| crystal | symmetry | case | theory | result |
|---|---|---|---|---|
| KBiP₂S₇(010) slab | P2₁/c | outermost layer S, subsurface KS | r2SCAN+rVV10 | energy of filled surface states above the top of the valence band 0.15 eV; half the trace of the surface stress tensor (tensile positive) 0.0 N/m |
| calcium cyanamide (CaCN₂) | R-3m | (10-14) face, outermost layer N, subsurface CaC | r2SCAN | energy of filled surface states above the top of the valence band 0.70 eV; half the trace of the surface stress tensor (tensile positive) -1.0 N/m |
| ZnAlCrS₄(101) slab | Imma | outermost layer a half layer of Al, subsurface Zn | r2SCAN | energy of filled surface states above the top of the valence band 0.29 eV; unoccupied surface-state position below the conduction band edge 0.73 eV; half the trace of the surface stress tensor (tensile positive) -1.3 N/m |
| wadsleyite (Mg2SiO4) | Imma | (120) surface, ending in 2 O (out of Mg4O8) over Si, Mg4O6 (out of Mg4O8) and Si | r2SCAN | energy of filled surface states above the top of the valence band 0.67 eV; unoccupied surface-state position below the conduction band edge 1.02 eV; half the trace of the surface stress tensor (tensile positive) 1.0 N/m |
| C₄H₆HgN₈(001) slab | I4₁/a | outermost layer a half layer of Hg, subsurface N, 2 N (out of N₂H), CN, H (out of N₂H), H, H, C, a half layer of Hg and N | r2SCAN+rVV10 | energy of filled surface states above the top of the valence band 0.57 eV; half the trace of the surface stress tensor (tensile positive) -0.2 N/m |
| calcium pyrotantalate (Ca₂Ta₂O₇) | C2/m | (010) face, outermost layer Ca, subsurface 2 O | r2SCAN | energy of filled surface states above the top of the valence band 0.17 eV; half the trace of the surface stress tensor (tensile positive) 0.2 N/m |
| calcium gallate (CaGa₂O₄) | Pna2₁ | (100) face, outermost layer 3 O, subsurface CaO | r2SCAN | energy of filled surface states above the top of the valence band 0.90 eV; unoccupied surface-state position below the conduction band edge 0.25 eV; half the trace of the surface stress tensor (tensile positive) -0.4 N/m |
| mikasaite (iron(III) sulfate) | - | (01-12) face, outermost layer a half layer of O, subsurface O | r2SCAN+U | energy of filled surface states above the top of the valence band 0.40 eV; half the trace of the surface stress tensor (tensile positive) 0.6 N/m |